Computed values

formula & symmetry & theory & result \\
\hline
Rb$_{2}$NpO$_{2}$Cl$_{4}$ & C2/m, no. 12 & r2SCAN+U & magnetisation 0.048 T \\
Ag$_{3}$Mn$_{2}$Br$_{8}$ & C2/m, no. 12 & r2SCAN+U+rVV10 & magnetisation 0.29 T; spin polarisation at Fermi level 98 % \\
Ca$_{4}$GaN & Cmcm, no. 63 & r2SCAN+rVV10 & magnetisation 0.017 T; spin polarisation at Fermi level 44 % \\
KGdNb6Cl18 & R3 & r2SCAN+rVV10 & magnetisation 0.13 T \\
CrFe$_{2}$Ni & I-4m2, no. 119 & r2SCAN & magnetisation 0.73 T; spin polarisation at Fermi level -48 % \\
La$_{10}$RuAl$_{3}$ & P6$_{3}$/mmc, no. 194 & r2SCAN & magnetisation 0.046 T; spin polarisation at Fermi level -4 % \\
KCd(CO$_{3}$)$_{2}$ & C2/c, no. 15 & r2SCAN & magnetisation 0.084 T; spin polarisation at Fermi level -100 % \\
TlAgNpBr$_{6}$ & P-31c, no. 163 & r2SCAN+U & magnetisation 0.11 T \\
Fe$_{2}$Pd$_{5}$Pt & Pbam, no. 55 & r2SCAN & magnetisation 0.92 T; spin polarisation at Fermi level -48 % \\
Cr$_{3}$Se$_{8}$ & R-3, no. 148 & r2SCAN & magnetisation 0.41 T; spin polarisation at Fermi level -13 % \\
BaZn$_{2}$F$_{7}$ & P2$_{1}$/c, no. 14 & r2SCAN & magnetisation 0.089 T; spin polarisation at Fermi level -100 % \\
CoMnTe & F-43m & r2SCAN & magnetisation 0.93 T; spin polarisation at Fermi level 100 % \\
rhombohedral UK$_{2}$RbBr$_{6}$ & R3, #146 & r2SCAN+U & magnetisation 0.084 T \\
triclinic EuTl$_{2}$P$_{2}$S$_{7}$ & P$\bar{1}$, #2 & r2SCAN+rVV10 & magnetisation 0.24 T; spin polarisation at Fermi level 85 % \\
CsPuP2S7 & P21/c & r2SCAN+rVV10 & magnetisation 0.20 T \\
LaInAl & Pnma, no. 62 & r2SCAN & magnetisation 0.066 T; spin polarisation at Fermi level -8 % \\